Simulation summary

At the r2SCAN+rVV10 level, TiMn5Ga3Sn (Pm) shows a density of 7.14 g/cm³, a crystal binding energy relative to isolated atoms of 3.67 eV atom⁻¹ and a Fermi-level density of states of 0.54 per eV per atom. According to r2SCAN, Lu4PdGa12 (Im-3m, No. 229) has a density of 9.02 g/cm³, a formation energy with respect to competing phases of -17 meV atom⁻¹, a crystal binding energy relative to isolated atoms of 3.84 eV atom⁻¹ and a Fermi-level density of states of 0.16 per eV per atom. According to r2SCAN, HfMnPd2 (Fm-3m, No. 225) has a density of 11.13 g/cm³, a formation energy with respect to competing phases of 52 meV atom⁻¹, a crystal binding energy relative to isolated atoms of 5.04 eV atom⁻¹ and a Fermi-level density of states of 0.61 per eV per atom. According to r2SCAN, Ba2Bi2O2Se3 (C2/m, No. 12) has a density of 6.58 g/cm³, a formation energy with respect to competing phases of -63 meV atom⁻¹ and a crystal binding energy relative to isolated atoms of 4.14 eV atom⁻¹. According to r2SCAN+D4, CdThBr6 (P-31c) has a density of 4.92 g/cm³. According to r2SCAN+rVV10, TlNi2Te2 (I4/mmm, No. 139) has a density of 8.48 g/cm³, a formation energy with respect to competing phases of 48 meV atom⁻¹, a crystal binding energy relative to isolated atoms of 3.62 eV atom⁻¹ and a Fermi-level density of states of 0.53 per eV per atom. At the r2SCAN level, Ti2Nb2As3 (I213, No. 199) shows a density of 7.17 g/cm³, a formation energy with respect to competing phases of 79 meV atom⁻¹, a crystal binding energy relative to isolated atoms of 5.21 eV atom⁻¹ and a Fermi-level density of states of 0.73 per eV per atom. According to r2SCAN, HfNiBC (Pm, No. 6) has a density of 9.91 g/cm³, a formation energy with respect to competing phases of 309 meV atom⁻¹, a crystal binding energy relative to isolated atoms of 6.61 eV atom⁻¹ and a Fermi-level density of states of 0.45 per eV per atom. According to PBEsol, B1 calcium selenide (+2% biaxial strain in the (001) plane) has a density of 3.786 g/cm³, a ⟨dNN⟩ of 2.915 angstrom, a shortest Ca–X distance (X in the first shell) of 2.915 angstrom, a longest Ca–X distance (X = first-shell neighbor) of 2.992 angstrom and an out-of-plane strain ε⊥ for the (001) orientation of -0.625 %. Experimentally, unstrained CaSe (cubic, Fm-3m) has a density of 3.8 g/cm³ (298 K). At the r2SCAN level, Na2CaAl6 (P-3m1) shows a density of 2.20 g/cm³, a crystal binding energy relative to isolated atoms of 2.96 eV atom⁻¹ and a Fermi-level density of states of 0.547 per eV per atom. At the PBE level, Li2PdGe (F-43m, No. 216) shows a density of 5.72 g/cm³, a formation energy with respect to competing phases of -74 meV atom⁻¹, a crystal binding energy relative to isolated atoms of 3.22 eV atom⁻¹ and a Fermi-level density of states of 0.35 per eV per atom. At the r2SCAN+D4 level, ScGaTe3 (P3m1, No. 156) shows a density of 5.32 g/cm³ and a formation energy with respect to competing phases of 14 meV atom⁻¹. According to r2SCAN, Hg4SeF6 (Fd-3m, No. 227) has a density of 8.57 g/cm³, a formation energy with respect to competing phases of 24 meV atom⁻¹ and a crystal binding energy relative to isolated atoms of 2.26 eV atom⁻¹. At the r2SCAN level, Zr5TiO2 (P21, No. 4) shows a density of 6.45 g/cm³, a formation energy with respect to competing phases of 46 meV atom⁻¹, a crystal binding energy relative to isolated atoms of 6.34 eV atom⁻¹ and a Fermi-level density of states of 0.63 per eV per atom. According to r2SCAN, Sr2ScTaO6 (P21/c) has a density of 6.30 g/cm³, a formation energy with respect to competing phases of -76 meV atom⁻¹ and a crystal binding energy relative to isolated atoms of 6.76 eV atom⁻¹. At the r2SCAN level, BaSnN2 (R-3m, No. 166) shows a density of 7.41 g/cm³ and a crystal binding energy relative to isolated atoms of 3.92 eV atom⁻¹.